{"formula": "Y3ScSb2", "sg": "Ibam", "xc": "DFT-r2SCAN", "magnon energy bandwidth [meV]": 142}
{"formula": "MoIrSi", "sg": "Pnma", "xc": "DFT-r2SCAN", "magnon energy bandwidth [meV]": 174}